Computed values

Li2US3 (C2/m)
functional: DFT-r2SCAN
theoretical E_gap: 0.00 eV

ScCuAgGa (F-43m)
functional: DFT-r2SCAN
λ at the reflectance dip: 460 nm
reflectance at the local minimum of the reflection spectrum: 41 %

ScZr6Co2 (Immm)
functional: DFT-r2SCAN
distance between nearest cobalt atoms: 2.37 Å
distance between the nearest zirconium and cobalt atoms: 2.41 Å
distance between the nearest scandium and zirconium atoms: 2.97 Å

MoNiPt2 (I4/mmm)
functional: DFT-r2SCAN
volume: 14.0 Å³ per atom